When NaTl2CrCl6 (P-3m1) is calculated with MACE-MPA-0 (machine-learned potential), the energy of formation is -1.34 eV per atom.
We ran r2SCAN+rVV10 on MgCdSeS (R3m) and found that its energy of formation is -1.15 eV per atom.
When Ba5GeBr5 (C2/m) is calculated with r2SCAN+rVV10, the energy of formation is -1.90 eV per atom.
We ran r2SCAN+rVV10 on C16H12CdN6S4 (P21/c) and found that its energy of formation is 0.03 eV per atom.
We ran WC on SiTe2 (silicon ditelluride) (I4/mcm) (remark: doubtful: it includes the strain energy of another functional's geometry) and found that its energy of formation is 0.27 eV per atom.
When HfFeNiSi2 (I-4m2) is calculated with r2SCAN, the energy of formation is -0.60 eV per atom.
When AgPuF6 (R-3) is calculated with r2SCAN+U, the energy of formation is -2.84 eV per atom.
When Th2Al2C3 (Pnnm) is calculated with PBEsol, the energy of formation is -0.35 eV per atom.